Simulation summary

formula  space group  system  theory  remark  result
SnWMo$_2$O$_8$  C2/m, no. 12  -  r2SCAN  -  ΔH$_f$ -2.0 eV/atom
PtTeSe$_4$  C2/m, no. 12  substitutional Al impurity at the Te site, in the growth that favours it most  r2SCAN+rVV10 with HSE06 band edges  Its formation energy is below zero at every Fermi level, so either the crystal takes up this defect in bulk, or a competing phase that would limit it isn't listed  formation energy in the 0 charge state with the Fermi level at the valence band maximum -0.20 eV; formation energy in the -1 charge state with the Fermi level at the valence band maximum -0.20 eV
TaNiPt4  Cmmm  -  r2SCAN  -  lightness (L*) 82; CIELAB a* (+ red, − green) 5; CIE 1976 b* coordinate 0.00; CIE 1976 a,b chroma 5
La$_8$Cu$_2$Zn  C2/m, no. 12  -  r2SCAN  -  hyperbolic bandwidth 0.00 eV; interband ε$_2$ averaged over 800–2500 nm 54